Computed values

LDA predicts that the (001) BeAu surface (P2₁3) (t_film = 9.3 Å) has a density of states within about 0.2 eV of the Fermi energy of 0.263 states/eV per atom.